r2SCAN+U gives Rb3Ba2UO6 (C2/m) an E_above_hull of 0.0 meV per atom and a density ρ of 5.85 g cm⁻³.